{"compound": "Na₆WP₄", "space_group": "P6₃mc", "method": "AMSET without the carriers' screening of phonons (r²SCAN's bands fitted to HSE06's, with spin-orbit coupling)", "relative contribution of polar optical phonons to hole scattering in the pure crystal at 600 K [%]": 86, "best-to-worst-axis S²σ ratio at 600 K from AMSET, at the hole concentration that maximises the best-axis S²σ": 4.8, "AMSET best-axis power factor S²σ at optimal hole doping at 600 K [μW/(cm K²)]": 10.3, "σ (p = 10¹⁹ cm⁻³, 600 K, AMSET) [S/cm]": 2, "hole mobility at p = 10¹⁹ cm⁻³ and 600 K (AMSET) [cm²/Vs]": 1}
{"compound": "MgZrN₂", "space_group": "I4₁/amd", "method": "AMSET without the carriers' screening of phonons (r²SCAN's bands fitted to HSE06's, with spin-orbit coupling)", "relative contribution of polar optical phonons to hole scattering in the pure crystal at 600 K [%]": 98, "best-to-worst-axis S²σ ratio at 600 K from AMSET, at the hole concentration that maximises the best-axis S²σ": 1.9, "AMSET best-axis power factor S²σ at optimal hole doping at 600 K [μW/(cm K²)]": 14.1, "σ (p = 10¹⁹ cm⁻³, 600 K, AMSET) [S/cm]": 28, "hole mobility at p = 10¹⁹ cm⁻³ and 600 K (AMSET) [cm²/Vs]": 18}